DFT results

MACE-MPA-0 (machine-learned potential) run on TaMnIrNi intermetallic (space group #47) finished: unit cell volume (4 atoms) = 55.49 Å³, volume per atom = 13.87 Å³
DFT (LDA) run on Si2GeSn (space group #25) finished: unit cell volume = 93.45 Å³, number of formula units Z = 1